Calculated properties

compound & space group & theory & volume of the conventional unit cell [Å³] & number of atoms in the cell \\
\hline
Sn$_{8}$Au$_{5}$Ag$_{3}$ & C2/m, monoclinic & DFT-r2SCAN & 737.8 & 32 \\